Computed values

rev-vdW-DF2 run on trigonal hafnium(IV) oxide in P-3m1 finished: volume of the conventional unit cell (Z = 1) = 41.62 Å³
GGA-PBEsol run on trigonal Ni5Cu4In2Sb in P3m1 finished: volume of the conventional unit cell = 157.0 Å³, number of atoms in the cell = 12
LDA run on tetragonal MgCdGe2Bi4 in I-4 finished: volume of the conventional unit cell = 527.3 Å³, number of formula units Z = 2
r²SCAN run on Sc3GaAlN5 in I4mm finished: volume of the conventional unit cell = 211.3 Å³, number of formula units Z = 2
r²SCAN run on cubic perovskite magnesium metastannate finished: volume of the conventional unit cell (5 atoms) = 63.05 Å³, volume per atom = 12.61 Å³
PET-MAD-S 1.6 (machine-learned potential) run on rhombohedral CaGa4P4S in R3m finished: volume of the conventional unit cell (hexagonal axes) = 660.9 Å³, number of atoms in the cell = 30
r²SCAN run on trigonal SrEuCd2Sn2 in P3m1 finished: volume of the conventional unit cell = 171.1 Å³, number of formula units Z = 1
r²SCAN run on LiScS2 in Cm finished: volume of the conventional unit cell = 717.2 Å³, number of formula units Z = 10
r2SCAN+rVV10 run on rhombohedral iron tribromide in R-3 (remark: not the ground state) finished: volume of the conventional unit cell (hexagonal axes) = 655.2 Å³, number of formula units Z = 6
GGA-PBEsol run on orthorhombic Sn3Si6C in Imm2 finished: volume of the conventional unit cell = 430.6 Å³, number of atoms in the cell = 20
r²SCAN run on Y3NiLi2Al3 in P-62m finished: volume of the conventional unit cell (9 atoms) = 181.9 Å³
r2SCAN+rVV10 run on FeB-type lanthanum monosilicide finished: volume of the conventional unit cell (8 atoms) = 205.0 Å³
SCAN run on tetragonal Cs2ZnCdAs2 in P-4m2 finished: volume of the conventional unit cell = 180.4 Å³, number of atoms in the cell = 6
r²SCAN run on rhombohedral Mg2AlSbO6 in R3 finished: volume of the conventional unit cell (hexagonal axes) = 306.6 Å³, number of atoms in the cell = 30
r²SCAN run on hexagonal ScCu4Be in P-6m2 finished: volume of the conventional unit cell (6 atoms) = 78.72 Å³, volume per atom = 13.12 Å³
r²SCAN run on monoclinic MgZn2Cd3Se3Te3 in Cm finished: volume of the conventional unit cell (24 atoms) = 705.7 Å³, volume per atom = 29.40 Å³
PET-OMAD-S (machine-learned potential) run on tetragonal V8Sn in I4/mmm finished: volume of the conventional unit cell (18 atoms) = 249.9 Å³
GGA-PBEsol run on Ba3CaSi8 in Cmmm finished: volume of the conventional unit cell = 564.6 Å³, number of atoms in the cell = 24
GGA-PBEsol run on TaNbO5 in P2/m finished: volume of the conventional unit cell = 192.5 Å³, number of atoms in the cell = 14
GGA-PBEsol run on orthorhombic YFO in Pnma finished: volume of the conventional unit cell = 220.0 Å³, number of formula units Z = 4, volume per atom = 11.00 Å³
r2SCAN+rVV10 run on monoclinic Na(HF)2F·H2O in C2 finished: volume of the conventional unit cell = 704.9 Å³, number of atoms in the cell = 72
GGA-PBE run on orthorhombic iron hemiboride in Fddd finished: volume of the conventional unit cell = 431.0 Å³, number of atoms in the cell = 48
GGA-PBEsol run on rhombohedral magnesium germanium nitride in R3m finished: volume of the conventional unit cell (hexagonal axes) = 143.7 Å³, number of formula units Z = 3
HSE06+D3(BJ) run on triclinic CuC2N2S2 in P-1 (remark: not the ground state) finished: volume of the conventional unit cell = 116.5 Å³, number of formula units Z = 1, volume per atom = 16.64 Å³
r²SCAN run on monoclinic ZnCd5S2SeTe3 in Cm finished: volume of the conventional unit cell (Z = 2) = 709.8 Å³
GGA-PBEsol run on orthorhombic BaCuAs2 in Cmcm finished: volume of the conventional unit cell (16 atoms) = 350.8 Å³, volume per atom = 21.93 Å³
r2SCAN+rVV10 run on trigonal Mo2Te3Se in P3m1 finished: volume of the conventional unit cell = 145.9 Å³, number of formula units Z = 1, volume per atom = 24.32 Å³
HSE run on rhombohedral SnZrCl6 in R-3 finished: volume of the conventional unit cell (hexagonal axes) = 702.2 Å³, number of atoms in the cell = 24
MEAM (force field) run on L12 MnNi3 in Pm-3m finished: volume of the conventional unit cell (Z = 1) = 45.15 Å³
LDA run on cubic caesium calcium chloride finished: volume of the conventional unit cell = 144.7 Å³, number of formula units Z = 1, volume per atom = 28.93 Å³
r2SCAN+rVV10 run on FrCuZrSe3 in Cmcm finished: volume of the conventional unit cell = 649.0 Å³, number of formula units Z = 4
rVV10 run on monoclinic C7H4BrNSe in P21 finished: volume of the conventional unit cell = 356.1 Å³, number of atoms in the cell = 28